Calculated properties

With r2SCAN, we obtain for the (221) CoFe3 surface (P4/mmm, No. 123) a work function of 4.23 eV.